SevenNet-l3i5 (machine-learned potential) gives the cesium manganese iodide CsMnI$_{3}$ (space group P6$_{3}$/mmc) a unit cell volume of 418.0 Å³ and a number of formula units Z of 2.

r2SCAN+rVV10 predicts that Ca$_{2}$NiO$_{3}$F (space group P4/nmm) has a unit-cell volume (14 atoms) of 164.0 Å³.

DFT (PBEsol) predicts that Au$_{2}$HgSiS$_{2}$Se$_{2}$ (space group C2) has a unit cell volume (16 atoms) of 377.7 Å³ and a volume per atom of 23.61 Å³.

OFR2 predicts that Cu$_{7}$Cd intermetallic (space group Fm$\bar{3}$m) has a unit cell volume of 395.9 Å³ and a number of atoms in the cell of 32.

PET-MAD-S 1.6 (machine-learned potential) gives Sn4SiCGe4 (space group P1) a cell volume (10 atoms) of 239.5 Å³.

PET-OMat-S (machine-learned potential) predicts that the strontium calcium magnesium antimonide SrCa$_{2}$Mg$_{6}$Sb$_{6}$ (space group P$\bar{3}$1m) has a unit cell volume of 443.0 Å³ and a number of formula units Z of 1.

r2SCAN+rVV10 predicts that KNaCoO3 (space group P21) has a cell volume V of 188.5 Å³ and a number of formula units Z of 2.

DFT (PBEsol) predicts that the copper indium titanium selenide Cu$_{3}$InTiSe$_{4}$ (space group P$\bar{4}$3m) has a cell volume V (Z = 1) of 210.3 Å³.

r2SCAN0 predicts that stishovite (SiO$_{2}$) (space group P4$_{2}$/mnm) has a cell volume of 45.78 Å³ and a number of atoms in the cell of 6.

r2SCAN meta-GGA predicts that TiNiGe (space group Pnma) has a unit-cell volume (12 atoms) of 164.7 Å³.

MEAM (force field) gives Co$_{5}$Ni$_{3}$ intermetallic (space group Cmmm) a volume of the conventional unit cell of 176.3 Å³ and a number of atoms in the cell of 16.

PET-MAD-S 1.6 (machine-learned potential) gives the cesium lithium silver fluoride Cs$_{2}$LiAg$_{3}$F$_{6}$ (space group C2) a cell volume (Z = 2) of 425.6 Å³ and a volume per atom of 17.73 Å³.

r2SCAN meta-GGA predicts that K2Na2CuPdS4 (space group Cm) has a unit cell volume of 443.9 Å³ and a number of formula units Z of 2.

DFT (PBE) gives the sodium chloride NaCl (space group P4$_{2}$/mnm) a unit-cell volume (Z = 4) of 255.5 Å³.

r2SCAN meta-GGA gives ScZrP2 (space group R-3m) a conventional cell volume (hexagonal axes, Z = 3) of 223.0 Å³.

r2SCAN meta-GGA gives W$_{3}$SiP$_{2}$ (space group Amm2) a unit-cell volume of 175.6 Å³ and a number of formula units Z of 2.

r2SCAN meta-GGA gives Ti2NbAl2 (space group Imm2) a cell volume (Z = 2) of 166.1 Å³.

DFT (PBEsol) predicts that Rb3Na (space group Fm-3m) has a unit-cell volume (16 atoms) of 1122 Å³.

HSE06+D3(BJ) gives BiIn$_{2}$SbTe$_{6}$ (space group Cm) a cell volume V of 607.2 Å³, a number of formula units Z of 2 and a volume per atom of 30.36 Å³.

LAK gives MgYPd5P2 (space group P4/mmm) a cell volume (9 atoms) of 149.5 Å³.

r2SCAN+U+rVV10 predicts that the sodium nickel tantalum oxide Na$_{3}$Ni$_{2}$TaO$_{6}$ (space group C2/m) has a unit cell volume of 255.4 Å³, a number of atoms in the cell of 24 and a volume per atom of 10.64 Å³.

DFT (PBEsol) predicts that Zr2FeRh (space group Cmmm) (remark: doubtful: it relaxed to a cell whose proportions differ from the given one's by over 8%) has a cell volume (8 atoms) of 130.7 Å³.

DFT (PBE) predicts that the tungsten titanium vanadium oxide WTi$_{2}$VO$_{8}$ (space group Pmmm) has a cell volume (12 atoms) of 129.7 Å³.

DFT (PBEsol) predicts that the barium lanthanum palladium phosphide BaLaPd$_{2}$P$_{2}$ (space group P$\bar{3}$m1) has a volume of the unit cell (6 atoms) of 131.7 Å³.

DFT (PBEsol) gives Y$_{2}$ScIrGa$_{3}$Ge$_{2}$ (space group Amm2) a unit-cell volume (18 atoms) of 331.3 Å³.

DFT (PBEsol) gives Rb$_{2}$HfClBr$_{5}$ (space group I4mm) a unit-cell volume of 584.3 Å³, a number of formula units Z of 2 and a volume per atom of 32.46 Å³.

r2SCAN meta-GGA gives TlCrGeSeS$_{3}$ (space group P2$_{1}$/m) a cell volume V (14 atoms) of 323.8 Å³.

r2SCAN+rVV10 gives the tin fluoride SnF$_{4}$ (space group P4/mbm) a conventional cell volume of 208.9 Å³, a number of formula units Z of 2 and a volume per atom of 20.89 Å³.

DFT (PBEsol) predicts that the titanium gallium carbide Ti$_{3}$GaC (space group Cmcm) has a volume of the unit cell of 275.0 Å³, a number of formula units Z of 4 and a volume per atom of 13.75 Å³.

r2SCAN+rVV10 predicts that the potassium iron sulfide KFe$_{2}$S$_{2}$ (space group I4/mmm) has a cell volume V of 188.7 Å³ and a number of atoms in the cell of 10.

r2SCAN meta-GGA predicts that InGa$_{4}$PAs$_{4}$ (space group R3m) has a cell volume V (hexagonal axes) of 700.6 Å³ and a number of formula units Z of 3.

DFT (PBE) gives the yttrium niobium oxide Y$_{3}$NbO$_{7}$ (space group Cmmm) a unit cell volume (22 atoms) of 300.3 Å³ and a volume per atom of 13.65 Å³.